Computed values

## SbIn3S4Te2 in Cm, +0.8% uniaxial strain along [001]
DFT-HSE06 results
longest distance from Te to its first shell of neighbours: 3.022 Å